{"formula": "interface of lanthanum lutetium oxide with barium zirconate (substrate: LaLuO₃(001))", "xc": "a dielectric-dependent hybrid+SOC", "remark": "this method failed a lab check: barrier for electrons", "E_c(second layer) - E_c(first layer) [eV]": -1.932}
{"formula": "ordered Ca₂Mg₀.₅Zn₀.₅", "sg": "P4/mmm, no. 123", "xc": "r2SCAN", "3d orbital population per Zn atom (occupied states)": 10, "barycentre of the filled part of the Zn 3d band referenced to the Fermi energy [eV]": -7.13}
{"formula": "HgGeSe", "sg": "C2/m, no. 12", "xc": "HSE06+SOC", "S_undoped(300 K) with DOS scattering [uV/K]": 21, "S_undoped(600 K) with DOS scattering [uV/K]": 31, "S_undoped(900 K) with DOS scattering [uV/K]": 33}
{"formula": "Ba₂PdSe", "sg": "Cmcm, no. 63", "xc": "r2SCAN+rVV10", "imaginary part of the interband dielectric function at 0.5 eV": 9.3, "imaginary part of the interband dielectric function at 0.75 eV": 5.9, "imaginary part of the interband dielectric function at 1 eV": 5.3, "imaginary part of the interband dielectric function at 1.25 eV": 7.9, "imaginary part of the interband dielectric function at 1.5 eV": 9.6, "imaginary part of the interband dielectric function at 2 eV": 5.1}